Computed values

DD-RSH-CAM gives CsInMo2O8 (P-3m1) (keeping the RbInMo2O8 lattice) a calculated direct band gap of 8.308 eV. r2SCAN+rVV10 predicts that Rb2AgGdCl6 (Fm-3m) has a d_NN(Gd–Cl) of 2.64 Å, a d_NN(Ag–Cl) of 2.67 Å and a d_NN(Rb–Cl) of 3.75 Å.